First-principles data

Calculations on Ni4Be3Si in R-3m with r2SCAN meta-GGA yield an unscreened Drude plasma frequency ħω_p of 5.96 eV, a minimum Drude plasma frequency over polarization directions of 5.55 eV, an energy of the lowest plasmon mode of 21.77 eV, a plasmonic figure of merit −ε′/ε″ at 633 nm of 0.47, an opaque-surface solar absorptance α_sol of 33 % and a T_lum (film thickness 10 nm) of 38 %.
With r2SCAN meta-GGA, we obtain for tetragonal Mg3Sb in No. 139 an unscreened Drude plasma frequency ħω_p of 5.18 eV, an energy of the lowest plasmon mode of 13.03 eV, a plasmonic figure of merit −ε′/ε″ at 633 nm of 0.27, an opaque-surface solar absorptance α_sol of 35 %, a T_lum (film thickness 10 nm) of 19 % and a width of the hyperbolic region of 0.00 eV.
Calculations on Sr2Cu4ZnGa3 in P-4m2 with r2SCAN meta-GGA yield an unscreened Drude plasma frequency ħω_p of 5.20 eV, a minimum Drude plasma frequency over polarization directions of 4.61 eV, an energy of the lowest plasmon mode of 11.96 eV, a plasmonic figure of merit −ε′/ε″ at 633 nm of 0.76, an opaque-surface solar absorptance α_sol of 29 % and a T_lum (film thickness 10 nm) of 31 %.
With r2SCAN meta-GGA, we obtain for tetragonal Ba2Mg4AgGe3 in No. 115 an unscreened Drude plasma frequency ħω_p of 3.05 eV, a minimum Drude plasma frequency over polarization directions of 1.36 eV, an energy of the lowest plasmon mode of 11.37 eV, an opaque-surface solar absorptance α_sol of 52 %, a T_lum (film thickness 10 nm) of 34 % and a width of the hyperbolic region of 0.20 eV.